With HSE06+D3, we obtain for C5N4 (space group R3c) a computed smallest direct gap of 7.683 eV.